crystal & symmetry & functional & result \\
\hline
tetragonal LuKCs$_2$F$_6$ & I4/m & DFT (r2SCAN) & unit-cell volume 410.6 Å³; number of atoms in the cell 20; volume per atom 20.53 Å³ \\
Zr2Ti2C3 & C2/m & DFT (r2SCAN) & unit-cell volume 187.6 Å³; number of formula units Z 2; volume per atom 13.40 Å³ \\